Computed values

SrCaAgGa (F-43m, #216) by r²SCAN => wavelength of the reflectance dip 630 nm, dip reflectance 42 %
Ti3Pd4Zn2 (C2/m, #12) by r²SCAN => wavelength of the reflectance dip 400 nm, dip reflectance 46 %